HSE06 + SOC run on La6ZnGe2S14 in P3, electrons finished: Seebeck coefficient at 600 K (doping 1e+18 per cm³) = -604 μV/K, Seebeck coefficient at 600 K (doping 1e+19 per cm³) = -406 μV/K, Seebeck coefficient at 600 K (doping 1e+20 per cm³) = -211 μV/K
HSE06 + SOC run on barium titanium oxide in P2_1/m, no. 11, negative charge carriers (e⁻) finished: Seebeck coefficient at 600 K (doping 1e+18 per cm³) = -575 μV/K, Seebeck coefficient at 600 K (doping 1e+19 per cm³) = -379 μV/K, Seebeck coefficient at 600 K (doping 1e+20 per cm³) = -206 μV/K, Seebeck coefficient at 600 K (doping 1e+21 per cm³) = -104 μV/K